Calculations on MgZrN₂ in R3̄m with PET-OMat-S (machine-learned potential) yield a unit-cell volume (hexagonal axes) of 139.4 Å³ and a number of atoms in the cell of 12.

With r2SCAN meta-GGA, we obtain for Ti₂NbSi in I4̄ a unit-cell volume (Z = 8) of 524.8 Å³.

With r²SCAN+rVV10, we obtain for Y₂CoSe₂F₄ in P1̄ a unit-cell volume of 1175 Å³ and a number of atoms in the cell of 72.

With r2SCAN meta-GGA, we obtain for CoRuP₂ in P2₁/m a unit-cell volume (Z = 2) of 100.3 Å³ and a volume per atom of 12.53 Å³.

Calculations on C4H6FO6Tb in C2/m with r²SCAN+rVV10 yield a unit-cell volume (Z = 4) of 679.7 Å³.

With r2SCAN meta-GGA, we obtain for Cs₄CdGa₁₂Sb₆P₄ in Cm a unit-cell volume (Z = 2) of 1388 Å³.

With RPBE, we obtain for lanthanum oxytelluride in I4/mmm a unit-cell volume of 233.2 Å³ and a number of formula units Z of 2.

With r2SCAN meta-GGA, we obtain for lithium aluminum sulfate in P1 a unit-cell volume of 133.7 Å³ and a number of formula units Z of 1.

With r²SCAN+rVV10, we obtain for Cs3BiSc2Te6 in C2/m a unit-cell volume (Z = 2) of 892.1 Å³.

Calculations on Ru₅Ge₂Si₃ in P4/mmm with PET-OMAD-S (machine-learned potential) yield a unit-cell volume of 127.7 Å³ and a number of formula units Z of 1.

With rigid-ion Morse (force field), we obtain for ordered Mg₀.₇₅Zn₀.₂₅O in Pm a unit-cell volume of 191.9 Å³ and a number of atoms in the cell of 16.

Calculations on CoRh₂S₄ in Fd3̄m with DFT (PBEsol) yield a unit-cell volume of 861.2 Å³, a number of atoms in the cell of 56 and a volume per atom of 15.38 Å³.

Calculations on Ba₄N₂HBr in R3̄m with DFT-LDA yield a unit-cell volume (hexagonal axes) of 592.4 Å³ and a number of formula units Z of 3.

Calculations on Li₂YScSeS₃ in Pm with AM05 yield a unit-cell volume (8 atoms) of 154.9 Å³ and a volume per atom of 19.36 Å³.

With DFT (PBEsol), we obtain for Sr₂CaAg₃ in P3̄m1 a unit-cell volume of 323.4 Å³ and a number of formula units Z of 2.

Calculations on strontium stannate in Cmcm with N12 yield a unit-cell volume (20 atoms) of 262.1 Å³.

With PET-OMat-S (machine-learned potential), we obtain for BeZnSi2SbP3 in P1 a unit-cell volume of 159.4 Å³ and a number of formula units Z of 1.

Calculations on Tl₂Ca₂Se₃ in R3̄m with DFT (PBE) yield a unit-cell volume (hexagonal axes, Z = 3) of 640.7 Å³ and a volume per atom of 30.51 Å³.

Calculations on Cu₃VTe₃S in R3m with r2SCAN meta-GGA yield a unit-cell volume (hexagonal axes, 24 atoms) of 579.1 Å³.

With DFT (PBEsol), we obtain for 3R-LaCuO₂ a unit-cell volume (hexagonal axes, 12 atoms) of 213.5 Å³ and a volume per atom of 17.79 Å³.

With r2SCAN meta-GGA, we obtain for PbBeO₃ in C2/m a unit-cell volume of 221.6 Å³ and a number of atoms in the cell of 20.

With DFT (PBE), we obtain for Co₄Zr₂Si₅ in Ibam a unit-cell volume (Z = 4) of 587.8 Å³ and a volume per atom of 13.36 Å³.

Calculations on CaLaCu2 in P21/m with r2SCAN meta-GGA yield a unit-cell volume (8 atoms) of 195.5 Å³.

Calculations on Ti₃₀WMo₆N₃₉ in P3̄1m with DFT (PBEsol) yield a unit-cell volume (Z = 1) of 722.8 Å³ and a volume per atom of 9.510 Å³.